With r²SCAN, we obtain for CrFeB2 in Cmcm (remark: another spin order may be lower) a magnetic moment of 2.58 μB/formula unit.
With r²SCAN, we obtain for Co15Ni2Sn in Cmcm (remark: the magnetic order is undecided) a magnetic moment of 28.49 μB/formula unit.
Calculations on CdRuCl6 in C2/m with r2SCAN+rVV10 yield a magnetic moment of 0.00 μB/formula unit.
With GGA-PBEsol, we obtain for VMn2Cd in Cmmm (remark: doubtful; another spin order may be lower) a magnetic moment of 3.14 μB/formula unit.
With B3LYP, we obtain for PbFe2I6 in C2/m (remark: another spin order may be lower) a magnetic moment of 8.00 μB/formula unit.
With r²SCAN, we obtain for Ce4Sn3O4 in Amm2 a magnetic moment of 0.00 μB/formula unit.
Calculations on PdNi in R-3m with GGA-PBE yield a magnetic moment of 1.07 μB/formula unit.
With r2SCAN+rVV10, we obtain for FeCuAsI in C2/m a magnetic moment of 0.00 μB/formula unit.
Calculations on Li4CuAlSe4 in P-1 with r2SCAN+rVV10 yield a magnetic moment of 0.00 μB/formula unit.
Calculations on Ba2MoO4 in I4/mmm with r²SCAN yield a magnetic moment of 0.00 μB/formula unit.
With r2SCAN+rVV10, we obtain for Sn2GeO6 in P21212 a magnetic moment of 0.00 μB/formula unit.
With r²SCAN, we obtain for BaTiWO6 in P321 a magnetic moment of 0.00 μB/formula unit.
Calculations on CsBaBi in Pnma with r2SCAN+rVV10 yield a magnetic moment of 0.00 μB/formula unit.
Calculations on SrO2 in I4/mmm with r²SCAN yield a magnetic moment of 0.00 μB/formula unit.
Calculations on In24RhAs7Se48 in P1 with r2SCAN+rVV10 yield a magnetic moment of 0.00 μB/formula unit.
Calculations on Ti4Cd3 in I4/mmm with r²SCAN yield a magnetic moment of 0.00 μB/formula unit.
Calculations on Co4PtRh3 in R3m with GGA-PBEsol (remark: another spin order may be lower) yield a magnetic moment of 7.74 μB/formula unit.
Calculations on CdZr6N4 in Cmcm with r²SCAN yield a magnetic moment of 0.00 μB/formula unit.
With r²SCAN, we obtain for SmNiGa2 in Cmmm (remark: 4f moments left out) a magnetic moment of 0.00 μB/formula unit.
Calculations on Co3CrO6 in R3 with r²SCAN (remark: the magnetic order is undecided) yield a magnetic moment of 3.0 μB/formula unit.
With r²SCAN, we obtain for CrNiPd3 in C2/c a magnetic moment of 0.00 μB/formula unit.
Calculations on Ni3S2 in R32 with B3LYP yield a magnetic moment of 0.00 μB/formula unit.
Calculations on 6H-RbNiF3 with r2SCAN+U yield a magnetic moment of 0.67 μB/formula unit.
With r²SCAN, we obtain for Cs3Ga13As10 in P42/mmc a magnetic moment of 0.00 μB/formula unit.